DFT results

compound	symmetry	system	theory	remark	result
diamond cubic elemental silicon	No. 227	Bi–vacancy pair (E center)	r²SCAN	at or just beyond a band edge in HSE06	transition level above valence band (+2/+1) -0.14 eV; transition level above valence band (-1/-2) 0.89 eV
ordered Hg0.5Zn0.5S	No. 115	Li incorporated on the Hg sublattice	r²SCAN with HSE06 band edges	-	transition level above valence band (+1/-1) 0.15 eV; transition level below conduction band (+1/-1) 1.39 eV
ordered Cd0.25Zn0.75S	No. 215	Li incorporated on the Cd sublattice	HSE06	-	transition level above valence band (+1/-1) 0.39 eV; transition level below conduction band (+1/-1) 2.55 eV
C8H14ClGaN6S2	No. 2	Cl-site vacancy	HSE06	-	transition level above valence band (+1/0) 1.23 eV; transition level below conduction band (+1/0) 1.04 eV
K2AuP	No. 63	Ba incorporated on the Au sublattice	r²SCAN+rVV10 with HSE06 band edges	-	transition level above valence band (+1/0) 1.43 eV; transition level below conduction band (+1/0) 0.06 eV
CaAs2O6	No. 162	interstitial H atom	DD-RSH-CAM	-	transition level above valence band (+1/-1) 6.25 eV; transition level below conduction band (+1/-1) 1.43 eV
sodalite-type Mg4P6N12S	-	S-site vacancy	r²SCAN with HSE06 band edges	further charges may be stable	transition level above valence band (+2/+1) 1.98 eV; transition level below conduction band (+2/+1) 4.38 eV; transition level above valence band (+1/0) 2.69 eV; transition level below conduction band (+1/0) 3.67 eV; transition level above valence band (0/-1) 5.40 eV; transition level below conduction band (0/-1) 0.96 eV
Ga2O3 glass	-	Au incorporated on the Ga site, site-averaged	r²SCAN	the same calculation in HSE06 failed its lab check; a learned potential made the glass	transition level above valence band (+1/0) 0.33 eV; transition level above valence band (0/-1) 1.84 eV; transition level above valence band (-1/-2) 1.89 eV; transition level above valence band (0/-2) 1.87 eV
InAl2P3	No. 9	O incorporated on the P sublattice, position 4a, x/a = 0.14, y/b = 0.09, z/c = 0.39	HSE06	-	transition level above valence band (+1/-1) 1.33 eV; transition level below conduction band (+1/-1) 0.99 eV
SiO2 glass	-	Lu incorporated on the Si site, site-averaged	HSE06	this method failed its lab check; a learned potential made the glass; HSE06 spreads holes too much in silica	transition level above valence band (0/-1) 1.98 eV; transition level below conduction band (0/-1) 5.51 eV
ordered Mg0.5Zn0.5Se	No. 8	Al incorporated on the Zn sublattice, position 2a, x/a = 0.75, y/b = 0, z/c = 0.25	r²SCAN+rVV10 with HSE06 band edges	-	transition level above valence band (+1/0) 2.96 eV; transition level below conduction band (+1/0) 0.04 eV
Bi(HSeO3)(SeO3)	Cc	interstitial O	DD-RSH-CAM	further charges may be stable	transition level above valence band (0/-2) 3.64 eV; transition level below conduction band (0/-2) 2.54 eV
CuInW2O8	No. 15	F incorporated on the O sublattice, 8f site at (0.13, 0.32, 0.1)	r²SCAN with HSE06 band edges	-	transition level above valence band (+1/0) 1.21 eV; transition level below conduction band (+1/0) 0.47 eV
stannite-type CZSiS	-	Si-site vacancy	HSE06	-	transition level above valence band (+2/+1) 0.27 eV; transition level below conduction band (+2/+1) 2.27 eV; transition level above valence band (-1/-2) 1.21 eV; transition level below conduction band (-1/-2) 1.33 eV; transition level above valence band (-2/-3) 1.63 eV; transition level below conduction band (-2/-3) 0.91 eV
GeSiSe3	No. 12	antisite Se on the Si sublattice	HSE06	further charges may be stable	transition level above valence band (0/-1) 0.43 eV; transition level below conduction band (0/-1) 1.11 eV; transition level above valence band (-1/-2) 0.66 eV; transition level below conduction band (-1/-2) 0.89 eV
4H-carborundum	No. 186	defect pair of N incorporated on the C sublattice and Ti incorporated on the Si sublattice	r²SCAN	-	transition level above valence band (+1/0) 1.98 eV